Simulation summary

Formula & Symmetry & System & Functional & Remark & Result \\
\hline
cubic AlGa$_3$P$_4$ & P-43m & $\mathrm{P_{Ga}}$ defect & r²SCAN with HSE06 band edges & - & ZPL energy for electron capture by the +2 charge state 1.23 eV; relaxation energy E$_{rel}$ (electron capture, initial charge +2) 0.23 eV; mean phonon energy ħω for electron capture at q = +2 38 meV; lower limit of the Huang-Rhys parameter for electron capture at q = +2 6.0; classical barrier for electron capture by multiphonon emission at a center of charge +2 1.11 eV; PL band maximum ħω_max for radiative capture of a CBM electron in charge state +2 1.00 eV \\
B-Ta2O5 & C2/c & interstitial Ti & r²SCAN with HSE06 band edges & - & zero-phonon energy for hole capture at a centre of charge +3 3.43 eV; relaxation energy for hole capture in charge state +3 0.95 eV; mean phonon energy E$_{ph}$ for capture of a hole by the +3 charge state 71 meV; lower-bound estimate of the Huang–Rhys parameter S for hole trapping in charge state +3 13.3; classical barrier ΔE$_b$ for non-radiative hole capture in the +3 charge state 1.63 eV; emission peak energy for radiative hole capture in charge state +3 2.48 eV \\
tetragonal MgBaAsF & P4/nmm & $\mathrm{As_{F}}$ defect & r²SCAN with HSE06 band edges & further charges may be stable & ZPL energy for electron capture by the +1 charge state 1.37 eV; relaxation energy E$_{rel}$ (electron capture, initial charge +1) 0.44 eV; mean phonon energy ħω for electron capture at q = +1 31 meV; lower limit of the Huang-Rhys parameter for electron capture at q = +1 14.2; classical barrier for electron capture by multiphonon emission at a center of charge +1 0.49 eV; PL band maximum ħω_max for radiative capture of a CBM electron in charge state +1 0.93 eV \\
Na2BeSiO4 & P21/c & N on O's site, site 4e at 0.44 0.17 0.93 & r²SCAN with HSE06 band edges & further charges may be stable & ZPL energy for electron capture by the 0 charge state 3.42 eV; relaxation energy E$_{rel}$ (electron capture, initial charge 0) 1.34 eV; mean phonon energy ħω for electron capture at q = 0 97 meV; lower limit of the Huang-Rhys parameter for electron capture at q = 0 13.8; classical barrier for electron capture by multiphonon emission at a center of charge 0 0.81 eV; PL band maximum ħω_max for radiative capture of a CBM electron in charge state 0 2.08 eV \\
β-TeO$_2$ & - & $\mathrm{Li_{i}}$ defect & r²SCAN+rVV10 with HSE06 band edges & further charges may be stable & zero-phonon energy for hole capture at a centre of charge 0 2.95 eV; relaxation energy for hole capture in charge state 0 1.69 eV; mean phonon energy E$_{ph}$ for capture of a hole by the 0 charge state 43 meV; lower-bound estimate of the Huang–Rhys parameter S for hole trapping in charge state 0 39.5; classical barrier ΔE$_b$ for non-radiative hole capture in the 0 charge state 0.23 eV; emission peak energy for radiative hole capture in charge state 0 1.26 eV \\
defect chalcopyrite Ga$_2$ZnSe$_4$ & I-4 & $\mathrm{Mg_{Ga}}$ defect, site 2c at 0 0.5 0.25 & r²SCAN with HSE06 band edges & further charges may be stable & ZPL energy for electron capture by the 0 charge state 2.00 eV; relaxation energy E$_{rel}$ (electron capture, initial charge 0) 0.55 eV; mean phonon energy ħω for electron capture at q = 0 19 meV; lower limit of the Huang-Rhys parameter for electron capture at q = 0 28.8; classical barrier for electron capture by multiphonon emission at a center of charge 0 0.97 eV; PL band maximum ħω_max for radiative capture of a CBM electron in charge state 0 1.46 eV \\
SrAl2GeO6 & C2/c & N on O's site, site 8f at 0.14 0.21 0.7 & r²SCAN with HSE06 band edges & - & ZPL energy for electron capture by the 0 charge state 2.86 eV; relaxation energy E$_{rel}$ (electron capture, initial charge 0) 1.42 eV; mean phonon energy ħω for electron capture at q = 0 63 meV; classical barrier for electron capture by multiphonon emission at a center of charge 0 0.36 eV; PL band maximum ħω_max for radiative capture of a CBM electron in charge state 0 1.43 eV; emission bandwidth at room temperature for electron capture by a center of charge 0 0.77 eV \\
Y3ScO6 & Ia-3 & Mg on Sc's site & r²SCAN with HSE06 band edges & - & ZPL energy for electron capture by the 0 charge state 4.35 eV; relaxation energy E$_{rel}$ (electron capture, initial charge 0) 1.23 eV; mean phonon energy ħω for electron capture at q = 0 54 meV; lower limit of the Huang-Rhys parameter for electron capture at q = 0 22.7; classical barrier for electron capture by multiphonon emission at a center of charge 0 1.99 eV; PL band maximum ħω_max for radiative capture of a CBM electron in charge state 0 3.12 eV \\
trigonal CsSbP$_2$O$_8$ & P-3 & $\mathrm{N_{O}}$ defect, site 6g at 0.06 0.35 0.37 & r²SCAN with HSE06 band edges & - & ZPL energy for electron capture by the 0 charge state 2.65 eV; relaxation energy E$_{rel}$ (electron capture, initial charge 0) 1.44 eV; mean phonon energy ħω for electron capture at q = 0 77 meV; lower limit of the Huang-Rhys parameter for electron capture at q = 0 18.7; classical barrier for electron capture by multiphonon emission at a center of charge 0 0.25 eV; PL band maximum ħω_max for radiative capture of a CBM electron in charge state 0 1.21 eV \\
MgB2C2 & Cmce & C vacancy, site 8f at 0 0.08 0.77 & r²SCAN with HSE06 band edges & further charges may be stable & ZPL energy for electron capture by the +2 charge state 0.97 eV; relaxation energy E$_{rel}$ (electron capture, initial charge +2) 0.18 eV; mean phonon energy ħω for electron capture at q = +2 76 meV; lower limit of the Huang-Rhys parameter for electron capture at q = +2 2.4; classical barrier for electron capture by multiphonon emission at a center of charge +2 0.85 eV; PL band maximum ħω_max for radiative capture of a CBM electron in charge state +2 0.79 eV \\
Ga2GeSe & I-42d & interstitial Ge & r²SCAN with HSE06 band edges & - & zero-phonon energy for hole capture at a centre of charge +1 0.62 eV; relaxation energy for hole capture in charge state +1 0.37 eV \\
HgCdO2 & C2/m & N on O's site & r²SCAN with HSE06 band edges & The perfect crystal gains by a distortion that a defect or a carrier set off in another calculation, so it is probably unstable at 0 K, and these numbers are for the undistorted form & zero-phonon energy for hole capture at a centre of charge -1 1.62 eV; relaxation energy for hole capture in charge state -1 0.32 eV; mean phonon energy E$_{ph}$ for capture of a hole by the -1 charge state 37 meV; emission peak energy for radiative hole capture in charge state -1 1.30 eV \\
rhombohedral WIn$_6$O$_{12}$ & R-3 & $\mathrm{Cr_{In}}$ defect & DD-RSH-CAM & - & ZPL energy for electron capture by the +1 charge state 3.03 eV; relaxation energy E$_{rel}$ (electron capture, initial charge +1) 1.86 eV; mean phonon energy ħω for electron capture at q = +1 75 meV; lower limit of the Huang-Rhys parameter for electron capture at q = +1 24.8; classical barrier for electron capture by multiphonon emission at a center of charge +1 0.18 eV; PL band maximum ħω_max for radiative capture of a CBM electron in charge state +1 1.17 eV \\
monoclinic Al$_4$GeO$_8$ & C2/m & $\mathrm{F_{O}}$ defect, site 4i at 0.17 0 0.22 & r²SCAN with HSE06 band edges & - & zero-phonon energy for hole capture at a centre of charge -1 4.85 eV; relaxation energy for hole capture in charge state -1 1.76 eV; mean phonon energy E$_{ph}$ for capture of a hole by the -1 charge state 61 meV; lower-bound estimate of the Huang–Rhys parameter S for hole trapping in charge state -1 29.1; classical barrier ΔE$_b$ for non-radiative hole capture in the -1 charge state 1.35 eV; emission peak energy for radiative hole capture in charge state -1 3.09 eV \\
orthorhombic Ag$_2$SO$_4$ & - & $\mathrm{v_{Ag}}$ defect & r²SCAN with HSE06 band edges & further charges may be stable & ZPL energy for electron capture by the 0 charge state 1.89 eV; relaxation energy E$_{rel}$ (electron capture, initial charge 0) 1.06 eV; mean phonon energy ħω for electron capture at q = 0 63 meV; classical barrier for electron capture by multiphonon emission at a center of charge 0 0.16 eV; PL band maximum ħω_max for radiative capture of a CBM electron in charge state 0 0.82 eV; emission bandwidth at room temperature for electron capture by a center of charge 0 0.67 eV \\
monoclinic Y$_2$SiO$_5$ & P2$_1$/c & $\mathrm{N_{O}}$ defect, site 4e at 0.29 0.07 0.34 & r²SCAN with HSE06 band edges & - & ZPL energy for electron capture by the 0 charge state 4.31 eV; relaxation energy E$_{rel}$ (electron capture, initial charge 0) 1.39 eV; mean phonon energy ħω for electron capture at q = 0 63 meV; lower limit of the Huang-Rhys parameter for electron capture at q = 0 22.0; PL band maximum ħω_max for radiative capture of a CBM electron in charge state 0 2.93 eV \\
AgZn2GaSe4 & I-42m & Ga vacancy & r²SCAN with HSE06 band edges & further charges may be stable & ZPL energy for electron capture by the 0 charge state 1.23 eV; relaxation energy E$_{rel}$ (electron capture, initial charge 0) 1.61 eV; mean phonon energy ħω for electron capture at q = 0 18 meV; lower limit of the Huang-Rhys parameter for electron capture at q = 0 89.5; classical barrier for electron capture by multiphonon emission at a center of charge 0 0.02 eV \\
hexagonal BaSi$_4$O$_9$ & P-6c2 & $\mathrm{Si_{i}}$ defect & DFT-HSE06 & further charges may be stable & zero-phonon energy for hole capture at a centre of charge +1 3.14 eV; relaxation energy for hole capture in charge state +1 1.22 eV; emission peak energy for radiative hole capture in charge state +1 1.92 eV; full width at half maximum of the emission band at room temperature for hole capture at charge +1 0.82 eV \\
ZnTe & - & $\mathrm{Te_{Zn}}$ defect & DD-RSH-CAM & - & zero-phonon energy for hole capture at a centre of charge -1 1.67 eV; mean phonon energy E$_{ph}$ for capture of a hole by the -1 charge state 9 meV \\
Cs2I4O11 & P21/c & Ba on Cs's site, site 4e at 0.12 0.25 0.06 & r²SCAN with HSE06 band edges & - & zero-phonon energy for hole capture at a centre of charge -1 2.45 eV; relaxation energy for hole capture in charge state -1 1.14 eV; mean phonon energy E$_{ph}$ for capture of a hole by the -1 charge state 40 meV; classical barrier ΔE$_b$ for non-radiative hole capture in the -1 charge state 0.37 eV; emission peak energy for radiative hole capture in charge state -1 1.31 eV; full width at half maximum of the emission band at room temperature for hole capture at charge -1 0.63 eV \\
cubic TiTlLi$_3$S$_4$ & P-43m & $\mathrm{v_{S}}$ defect & r²SCAN+rVV10 with HSE06 band edges & further charges may be stable & zero-phonon energy for hole capture at a centre of charge 0 2.61 eV; relaxation energy for hole capture in charge state 0 0.39 eV; mean phonon energy E$_{ph}$ for capture of a hole by the 0 charge state 31 meV; lower-bound estimate of the Huang–Rhys parameter S for hole trapping in charge state 0 12.3; classical barrier ΔE$_b$ for non-radiative hole capture in the 0 charge state 3.21 eV; emission peak energy for radiative hole capture in charge state 0 2.22 eV \\
hexagonal Ta$_7$BiO$_{19}$ & P-6c2 & $\mathrm{Sn_{Bi}}$ defect & r²SCAN with HSE06 band edges & - & ZPL energy for electron capture by the 0 charge state 2.41 eV; relaxation energy E$_{rel}$ (electron capture, initial charge 0) 1.09 eV; mean phonon energy ħω for electron capture at q = 0 56 meV; classical barrier for electron capture by multiphonon emission at a center of charge 0 0.40 eV; PL band maximum ħω_max for radiative capture of a CBM electron in charge state 0 1.32 eV; emission bandwidth at room temperature for electron capture by a center of charge 0 0.65 eV \\
ferroelectric NbLiO$_3$ & R3c & $\mathrm{N_{O}}$ defect & r²SCAN with HSE06 band edges & - & ZPL energy for electron capture by the 0 charge state 3.01 eV; relaxation energy E$_{rel}$ (electron capture, initial charge 0) 1.06 eV; mean phonon energy ħω for electron capture at q = 0 65 meV; lower limit of the Huang-Rhys parameter for electron capture at q = 0 16.3; classical barrier for electron capture by multiphonon emission at a center of charge 0 0.90 eV; PL band maximum ħω_max for radiative capture of a CBM electron in charge state 0 1.95 eV \\
monoclinic Al$_2$GaSb$_3$ & Cc & $\mathrm{Fe_{Ga}}$ defect & r²SCAN+rVV10 with HSE06 band edges & - & ZPL energy for electron capture by the 0 charge state 1.02 eV; relaxation energy E$_{rel}$ (electron capture, initial charge 0) 0.07 eV; PL band maximum ħω_max for radiative capture of a CBM electron in charge state 0 0.95 eV; emission bandwidth at room temperature for electron capture by a center of charge 0 0.14 eV \\
Mg4TeSe2S & P-4m2 & Li on Mg's site, site 2g at 0 0.5 0.15 & r²SCAN+rVV10 with HSE06 band edges & further charges may be stable & ZPL energy for electron capture by the 0 charge state 1.76 eV \\
orthorhombic UO$_2$Cl$_2$ & Pnma & vanadium replacing U & r²SCAN with HSE06 band edges & - & ZPL energy for electron capture by the 0 charge state 1.84 eV; relaxation energy E$_{rel}$ (electron capture, initial charge 0) 1.19 eV; PL band maximum ħω_max for radiative capture of a CBM electron in charge state 0 0.65 eV; emission bandwidth at room temperature for electron capture by a center of charge 0 0.60 eV \\
monoclinic Al$_7$YN$_8$ & Cm & $\mathrm{C_{N}}$ defect, site 2a at 0.7 0 0.01 & r²SCAN with HSE06 band edges & further charges may be stable & ZPL energy for electron capture by the 0 charge state 3.15 eV; relaxation energy E$_{rel}$ (electron capture, initial charge 0) 0.79 eV; mean phonon energy ħω for electron capture at q = 0 70 meV; lower limit of the Huang-Rhys parameter for electron capture at q = 0 11.2; classical barrier for electron capture by multiphonon emission at a center of charge 0 1.78 eV; PL band maximum ħω_max for radiative capture of a CBM electron in charge state 0 2.36 eV \\
CaY2ZrO6 & R3 & La on Ca's site & r²SCAN with HSE06 band edges & - & zero-phonon energy for hole capture at a centre of charge 0 5.37 eV; relaxation energy for hole capture in charge state 0 0.95 eV; mean phonon energy E$_{ph}$ for capture of a hole by the 0 charge state 68 meV; lower-bound estimate of the Huang–Rhys parameter S for hole trapping in charge state 0 13.9; classical barrier ΔE$_b$ for non-radiative hole capture in the 0 charge state 5.18 eV; emission peak energy for radiative hole capture in charge state 0 4.43 eV \\
tetragonal Na$_8$CsB$_{21}$O$_{36}$ & I-4 & $\mathrm{Si_{B}}$ defect, site 8g at 0.12 0.77 0.17 & r²SCAN with HSE06 band edges & - & zero-phonon energy for hole capture at a centre of charge -1 5.33 eV; relaxation energy for hole capture in charge state -1 2.12 eV; mean phonon energy E$_{ph}$ for capture of a hole by the -1 charge state 106 meV; classical barrier ΔE$_b$ for non-radiative hole capture in the -1 charge state 1.21 eV; emission peak energy for radiative hole capture in charge state -1 3.21 eV; full width at half maximum of the emission band at room temperature for hole capture at charge -1 1.13 eV \\
tetragonal Hf$_3$Ba$_4$O$_{10}$ & I4/mmm & $\mathrm{Al_{Hf}}$ defect, site 4e at 0 0 0.14 & r²SCAN with HSE06 band edges & - & ZPL energy for electron capture by the 0 charge state 4.03 eV; relaxation energy E$_{rel}$ (electron capture, initial charge 0) 1.02 eV; mean phonon energy ħω for electron capture at q = 0 53 meV; lower limit of the Huang-Rhys parameter for electron capture at q = 0 19.4; classical barrier for electron capture by multiphonon emission at a center of charge 0 2.21 eV; PL band maximum ħω_max for radiative capture of a CBM electron in charge state 0 3.01 eV \\
LiTa3O8 & C2/c & F on O's site, site 8f at 0.15 0.05 0.06 & r²SCAN with HSE06 band edges & further charges may be stable & zero-phonon energy for hole capture at a centre of charge 0 4.61 eV; relaxation energy for hole capture in charge state 0 1.07 eV; mean phonon energy E$_{ph}$ for capture of a hole by the 0 charge state 72 meV; lower-bound estimate of the Huang–Rhys parameter S for hole trapping in charge state 0 14.8; classical barrier ΔE$_b$ for non-radiative hole capture in the 0 charge state 2.95 eV; emission peak energy for radiative hole capture in charge state 0 3.55 eV \\
monoclinic TaLaBa$_2$O$_6$ & P2$_1$/c & $\mathrm{Ba_{La}}$ defect & r²SCAN with HSE06 band edges & further charges may be stable & ZPL energy for electron capture by the 0 charge state 3.98 eV; relaxation energy E$_{rel}$ (electron capture, initial charge 0) 1.44 eV; mean phonon energy ħω for electron capture at q = 0 51 meV; classical barrier for electron capture by multiphonon emission at a center of charge 0 1.12 eV; PL band maximum ħω_max for radiative capture of a CBM electron in charge state 0 2.54 eV; emission bandwidth at room temperature for electron capture by a center of charge 0 0.73 eV \\